First-principles data

CuBF4 (space group Pbca) by r2SCAN+rVV10 => unit cell volume (Z = 8) 537.6 Å³, volume per atom 11.20 Å³
Co2AuCuSn4 (space group P-3m1) by GGA-PBEsol => unit cell volume 144.8 Å³, number of atoms in the cell 8
C34H42Cl2N2 (space group P-1) by r2SCAN+rVV10 => unit cell volume 678.4 Å³, number of atoms in the cell 80
CuGaSeTe (space group Cc) by GGA-PBE => unit cell volume (Z = 4) 406.7 Å³
Co2ZrSi6 (space group Immm) by GGA-PBEsol => unit cell volume 252.8 Å³, number of formula units Z 2
K2PtSe2 (space group Immm) by GGA-PBEsol => unit cell volume (Z = 2) 264.4 Å³, volume per atom 26.44 Å³
ThAl2 (space group P6/mmm) by r²SCAN => unit cell volume 70.34 Å³, number of formula units Z 1
Rb4HfSe4 (space group I-42m) by HSE06 => unit cell volume 916.3 Å³, number of atoms in the cell 18, volume per atom 50.91 Å³
Ag4HfSe2S2 (space group P-421m) by GGA-PBEsol => unit cell volume 420.1 Å³, number of atoms in the cell 18
Ti2NbTa2C5 (space group R3m) by PET-OMAD-S (machine-learned potential) => unit cell volume (hexagonal axes, Z = 3) 316.4 Å³
CaZnFe4O8 (space group R3m) by rigid-ion Morse (force field) => unit cell volume (hexagonal axes) 457.8 Å³, number of atoms in the cell 42
Ag (space group Fm-3m) by GGA-PBE => unit cell volume 71.27 Å³, number of atoms in the cell 4
MgTiPtPd (space group F-43m) by GGA-PBEsol => unit cell volume (Z = 4) 245.4 Å³
Mo10B4AsP (space group I422) by r2SCAN+D3(BJ) => unit cell volume 397.5 Å³, number of atoms in the cell 32
NiCu2Sn4 (space group C2/m) by r²SCAN => unit cell volume (Z = 2) 265.1 Å³
YMg4Ag5 (space group P4/mmm) by r²SCAN => unit cell volume 192.1 Å³, number of atoms in the cell 10
AgGaSeTe (space group Cc) by r²SCAN => unit cell volume 443.0 Å³, number of formula units Z 4
BaVZnF6 (space group P312) by WC => unit cell volume 142.0 Å³, number of atoms in the cell 9
Cu2SnSb (space group P-6m2) by GGA-PBEsol => unit cell volume (4 atoms) 74.47 Å³
Ag2CdSiS2Te2 (space group Fmm2) by HSE06 => unit cell volume 861.5 Å³, number of formula units Z 4, volume per atom 26.92 Å³
ReSbOF10 (space group Cmmm) by r2SCAN+rVV10 => unit cell volume 775.3 Å³, number of formula units Z 4
TiV4Cr (space group C2/m) by r2SCAN+rVV10 => unit cell volume 161.0 Å³, number of atoms in the cell 12
PbMgSnSe3 (space group C2) by PET-MAD-S 1.6 (machine-learned potential) => unit cell volume (Z = 2) 312.5 Å³, volume per atom 26.04 Å³
TaIn2 (space group P6222) by GGA-PBEsol => unit cell volume 183.2 Å³, number of formula units Z 3
BaV2Sb2 (space group Pmm2) by r²SCAN => unit cell volume 1884 Å³, number of atoms in the cell 70
CaCd3 (space group Pm-3m) by r²SCAN => unit cell volume 98.34 Å³, number of atoms in the cell 4
CdHgS2 (space group P3m1) by Stillinger-Weber (force field) => unit cell volume 99.94 Å³, number of formula units Z 1
Cu2HgSiS4 (space group I-42m) by LDA => unit cell volume 293.0 Å³, number of atoms in the cell 16
CuCoCl3I (space group P1) by GGA-PBEsol => unit cell volume (6 atoms) 162.2 Å³, volume per atom 27.03 Å³
NbS (space group Pm-3m) by r²SCAN => unit cell volume 111.9 Å³, number of formula units Z 3, volume per atom 18.66 Å³
alpha-ThSi2-type LaGe2 (space group I41/amd) by r2SCAN+rVV10 => unit cell volume 285.7 Å³, number of formula units Z 4
Hg5ZnS2Te4 (space group P3m1) by Stillinger-Weber (force field) => unit cell volume (Z = 1) 355.6 Å³